{"compound": "Mg3VO4", "space_group": "Pm-3m", "method": "r²SCAN+U", "Bader volume averaged over Mg sites [Å³]": 4.5, "Bader volume averaged over V sites [Å³]": 9.2, "Bader volume averaged over O sites [Å³]": 13.4}
{"compound": "La6MnSn2S14", "space_group": "P3", "method": "r²SCAN", "Bader volume averaged over La sites [Å³]": 20.9, "Bader volume averaged over Mn sites [Å³]": 11.7, "Bader volume averaged over Sn sites [Å³]": 16.7, "Bader volume averaged over S sites [Å³]": 28.0}
{"compound": "TaVMn2", "space_group": "P4/mmm", "method": "r²SCAN", "Bader volume averaged over Ta sites [Å³]": 14.1, "Bader volume averaged over V sites [Å³]": 10.2, "Bader volume averaged over Mn sites [Å³]": 13.7}
{"compound": "Hg2Ga2IBr", "space_group": "Pmc2_1", "method": "r²SCAN+rVV10", "Bader volume averaged over Hg sites [Å³]": 32.2, "Bader volume averaged over Ga sites [Å³]": 20.9, "Bader volume averaged over I sites [Å³]": 40.0, "Bader volume averaged over Br sites [Å³]": 35.0}
{"compound": "NaCu3F6", "space_group": "Cmmm", "method": "r²SCAN+U", "Bader volume averaged over Na sites [Å³]": 8.7, "Bader volume averaged over Cu sites [Å³]": 11.0, "Bader volume averaged over F sites [Å³]": 13.6}
{"compound": "Na2PbF6", "space_group": "P-31m", "method": "r²SCAN", "Bader volume averaged over Na sites [Å³]": 8.0, "Bader volume averaged over Pb sites [Å³]": 12.9, "Bader volume averaged over F sites [Å³]": 16.4}
{"compound": "La5Co2Sn", "space_group": "I4/mcm", "method": "r²SCAN", "Bader volume averaged over La sites [Å³]": 26.9, "Bader volume averaged over Co sites [Å³]": 25.3, "Bader volume averaged over Sn sites [Å³]": 41.7}
{"compound": "MgHfCl6", "space_group": "P-31c", "method": "r²SCAN+rVV10", "Bader volume averaged over Mg sites [Å³]": 5.4, "Bader volume averaged over Hf sites [Å³]": 11.4, "Bader volume averaged over Cl sites [Å³]": 30.6}
{"compound": "LiPuO2(AsO4)", "space_group": "P-1", "method": "r²SCAN", "Bader volume averaged over Li sites [Å³]": 3.4, "Bader volume averaged over Pu sites [Å³]": 14.8, "Bader volume averaged over As sites [Å³]": 7.7, "Bader volume averaged over O sites [Å³]": 16.7}
{"compound": "Mg6In2Al", "space_group": "C2/c", "method": "r²SCAN", "Bader volume averaged over Mg sites [Å³]": 9.5, "Bader volume averaged over In sites [Å³]": 46.9, "Bader volume averaged over Al sites [Å³]": 47.9}
{"compound": "C11H8FNO", "space_group": "P-1", "method": "r²SCAN+rVV10", "Bader volume averaged over C sites [Å³]": 10.0, "Bader volume averaged over H sites [Å³]": 6.0, "Bader volume averaged over O sites [Å³]": 18.1, "Bader volume averaged over N sites [Å³]": 13.2, "Bader volume averaged over F sites [Å³]": 15.4}
{"compound": "HfW2Mn9", "space_group": "R-3m", "method": "r²SCAN", "Bader volume averaged over Hf sites [Å³]": 14.6, "Bader volume averaged over W sites [Å³]": 18.1, "Bader volume averaged over Mn sites [Å³]": 12.7}
{"compound": "Ni2Zn13", "space_group": "P-1", "method": "r²SCAN", "Bader volume averaged over Ni sites [Å³]": 13.5, "Bader volume averaged over Zn sites [Å³]": 13.8}
{"compound": "Sr2UO2N2", "space_group": "I4/mmm", "method": "r²SCAN", "Bader volume averaged over Sr sites [Å³]": 18.1, "Bader volume averaged over U sites [Å³]": 14.2, "Bader volume averaged over O sites [Å³]": 18.6, "Bader volume averaged over N sites [Å³]": 14.2}
{"compound": "Mg14CuZn", "space_group": "P-6m2", "method": "r²SCAN", "Bader volume averaged over Mg sites [Å³]": 11.6, "Bader volume averaged over Cu sites [Å³]": 46.6, "Bader volume averaged over Zn sites [Å³]": 43.9}
{"compound": "LaScNi10", "space_group": "Pmmm", "method": "r²SCAN", "Bader volume averaged over La sites [Å³]": 19.1, "Bader volume averaged over Sc sites [Å³]": 10.8, "Bader volume averaged over Ni sites [Å³]": 12.9}